r2SCAN+rVV10 predicts that silver aluminium telluride (P-4m2, no. 115) has a magnetic moment of 0.00 μB/formula unit.

r2SCAN+rVV10 predicts that WBSe (R-3m, no. 166) has a magnetic moment of 0.00 μB/formula unit.

r2SCAN+rVV10 gives K3NpPu3S8 (R-3m, no. 166) a magnetic moment of 18.0 μB/formula unit.

GGA-PBEsol gives TaFeRh6 (P4/mmm, no. 123) a magnetic moment of 3.61 μB/formula unit.

r²SCAN predicts that AgCd2IO6 (R3) has a magnetic moment of 0.00 μB/formula unit.

r²SCAN predicts that ThHfO4 (I41/a) has a magnetic moment of 0.00 μB/formula unit.

r²SCAN predicts that YFe (I41/amd, no. 141) has a magnetic moment of 0.00 μB/formula unit.

HSE gives Ag2MgCdI6 (R3) a magnetic moment of 0.00 μB/formula unit.

r2SCAN+rVV10 gives barium dibromide (P-3m1, no. 164) a magnetic moment of 0.00 μB/formula unit.

r²SCAN gives Rh3Be5Si (Amm2, no. 38) a magnetic moment of 0.00 μB/formula unit.

r²SCAN gives KTlRe2O8 (P21) a magnetic moment of 0.00 μB/formula unit.

r²SCAN gives HfZr2O6 (I41/amd, no. 141) a magnetic moment of 0.00 μB/formula unit.

HSE predicts that KMoOsO6 (P312, no. 149) (remark: another spin order may be lower) has a magnetic moment of 2.98 μB/formula unit.

r²SCAN gives Ba3NbSb5 (P63/mcm, no. 193) a magnetic moment of 0.00 μB/formula unit.

r²SCAN predicts that Ti6Mn9BeGa2 (C2) (remark: the magnetic order is undecided) has a magnetic moment of 7.95 μB/formula unit.

r²SCAN gives MnPt5P (P4/mmm) a magnetic moment of 4.73 μB/formula unit.

GGA-PBE gives Y3Sc3ReTe2 (P-62m, no. 189) a magnetic moment of 0.00 μB/formula unit.

r²SCAN gives NaEuAu5Si3 (P4mm, no. 99) a magnetic moment of 7.05 μB/formula unit.

GAM gives cesium manganese trichloride (Pm-3m, no. 221) a magnetic moment of 0.00 μB/formula unit.

r²SCAN predicts that La5YGe4 (R-3, no. 148) (remark: the magnetic order is undecided) has a magnetic moment of 0.98 μB/formula unit.

LAK predicts that Fe2Al (P-3m1) has a magnetic moment of 5.00 μB/formula unit.

r²SCAN predicts that LaRuSi3 (I4mm, no. 107) has a magnetic moment of 0.00 μB/formula unit.

PBEsol+SOC predicts that MnPt3 (P4/mmm) (remark: not the ground state) has a magnetic moment of 3.72 μB/formula unit.

GGA-PBE gives Mo4FeSe8 (F-43m, no. 216) (remark: another spin order may be lower) a magnetic moment of 3.48 μB/formula unit.

r²SCAN gives Mg2Pt (P6222) a magnetic moment of 0.00 μB/formula unit.

r²SCAN gives Ni4Be4P (P63/mmc) a magnetic moment of 0.00 μB/formula unit.

r²SCAN predicts that Bi3Ta13O36 (P1, no. 1) has a magnetic moment of 0.00 μB/formula unit.

r2SCAN+U predicts that Ni2Ga2O5 (C2/m, no. 12) (remark: the magnetic order is undecided) has a magnetic moment of 1.00 μB/formula unit.

r²SCAN gives MnFe2Zn3 (Cmmm, no. 65) (remark: another spin order may be lower) a magnetic moment of 8.12 μB/formula unit.

DFT-LDA gives uranium nitride bromide (P4/nmm, no. 129) a magnetic moment of 2.00 μB/formula unit.

PBE+U gives Li5Ag3MnO6 (Cc, no. 9) (remark: another spin order may be lower) a magnetic moment of 3.0 μB/formula unit.

r2SCAN+rVV10 gives ScGaTe2Se (Pnma, no. 62) a magnetic moment of 0.00 μB/formula unit.